DFT results

| crystal | symmetry | case | method | result |
|---|---|---|---|---|
| Sc5BSe4 (101) surface | I4/m | terminated by a half-occupied layer of Sc, with Se beneath | DFT-r2SCAN | outward displacement of the outermost Sc atoms relative to the slab centre -0.51 Å |
| topaz-type Al2GeO4F2 (100) surface | - | terminated by a half-occupied layer of O2F4, with 2 Al beneath | DFT-r2SCAN | outward displacement of the outermost O atoms relative to the slab centre -0.12 Å |
| Sc4GeS3 | I4/mmm | (100) surface, ending in Sc4GeS3 over Sc4GeS3 | DFT-r2SCAN | outward displacement of the outermost Sc atoms relative to the slab centre -0.17 Å; outward displacement of the outermost Ge atoms relative to the slab centre 0.29 Å; outward displacement of the outermost S atoms relative to the slab centre 0.05 Å |
| BiSb2Te4 | R-3m | (01-12) surface, ending in Te over Te and Sb | r²SCAN+rVV10 | outward displacement of the outermost Te atoms relative to the slab centre 0.04 Å |